DFT results

| crystal | space group | functional | result |
|---|---|---|---|
| AgBiSe₂ | I4₁/amd, tetragonal | r2SCAN+rVV10 | volume of the conventional unit cell (Z = 4) 393.0 Å³ |
| H₄NBr phase III | - | SCAN+rVV10 | volume of the conventional unit cell 126.9 Å³; number of formula units Z 2 |
| Ta₅WSb₂ | P4/mmm, tetragonal | r2SCAN meta-GGA | volume of the conventional unit cell 147.4 Å³; number of formula units Z 1 |
| KNaCuAsO₄ | I4̄, tetragonal | r2SCAN+rVV10 | volume of the conventional unit cell (Z = 2) 216.8 Å³ |
| PtTe₅ | P2/m, monoclinic | r2SCAN meta-GGA | volume of the conventional unit cell (Z = 1) 180.9 Å³; volume per atom 30.15 Å³ |
| In₂SeBr₄ | I4/mmm, tetragonal | HSE06 hybrid DFT | volume of the conventional unit cell (14 atoms) 508.8 Å³; volume per atom 36.34 Å³ |
| NbW₅ | Cmmm, orthorhombic | r2SCAN meta-GGA | volume of the conventional unit cell (12 atoms) 194.2 Å³; volume per atom 16.18 Å³ |
| Al2SeS | P-6m2 | PBE+D3(BJ) | volume of the conventional unit cell 183.6 Å³; number of atoms in the cell 8 |
| scheelite-type CaMoO₄ | I4₁/a, tetragonal | r2SCAN+D3(BJ)-ATM | volume of the conventional unit cell 307.7 Å³; number of atoms in the cell 24 |
| Nb₆Mo₅Ru | Immm, orthorhombic | r2SCAN meta-GGA | volume of the conventional unit cell (Z = 2) 396.5 Å³ |
| CsTlTcFCl₅ | P4mm, tetragonal | r2SCAN meta-GGA | volume of the conventional unit cell 490.5 Å³; number of formula units Z 2 |
| Zr₃Nb₃Ir₂ | Pmm2, orthorhombic | CHGNet 0.3.0 (machine-learned potential) | volume of the conventional unit cell 149.0 Å³; number of formula units Z 1; volume per atom 18.63 Å³ |
| BaCu₂Se₂ | I4/mmm, tetragonal | PW91 | volume of the conventional unit cell 221.1 Å³; number of atoms in the cell 10; volume per atom 22.11 Å³ |
| NiRhAl₂ | P4/mmm, tetragonal | revPBE | volume of the conventional unit cell (4 atoms) 52.01 Å³; volume per atom 13.00 Å³ |
| Hf₃ZrRu₄ | Fmmm, orthorhombic | PET-OMAD-S (machine-learned potential) | volume of the conventional unit cell 1061 Å³; number of formula units Z 8 |
| VRuCoGa | P4mm, tetragonal | PET-OMat-S (machine-learned potential) | volume of the conventional unit cell (4 atoms) 51.64 Å³; volume per atom 12.91 Å³ |
| LaAlO₃ | P2₁/m, monoclinic | r2SCAN meta-GGA | volume of the conventional unit cell (Z = 2) 140.6 Å³ |
| Li₂GaBSe₄ | I4̄, tetragonal | DFT (PBEsol) | volume of the conventional unit cell 324.2 Å³; number of atoms in the cell 16 |
| CdZn₃PbO₆ | R3m, rhombohedral | SevenNet-l3i5 (machine-learned potential) | volume of the conventional unit cell (hexagonal axes, Z = 3) 450.8 Å³ |
| Sn₃Si₂Ge | I4̄m2, tetragonal | PET-OMAD-S (machine-learned potential) | volume of the conventional unit cell 326.6 Å³; number of formula units Z 2 |
| Cs4RbPu3O12 | I4/mmm | r2SCAN meta-GGA | volume of the conventional unit cell (Z = 2) 721.6 Å³; volume per atom 18.04 Å³ |
| VP | I4₁md, tetragonal | HSE06 hybrid DFT | volume of the conventional unit cell 102.0 Å³; number of formula units Z 4 |
| NiCu₃ | Pmmm, orthorhombic | EAM (force field) | volume of the conventional unit cell 46.44 Å³; number of atoms in the cell 4; volume per atom 11.61 Å³ |
| TiMo₃ | Immm, orthorhombic | r2SCAN meta-GGA | volume of the conventional unit cell (Z = 4) 249.3 Å³ |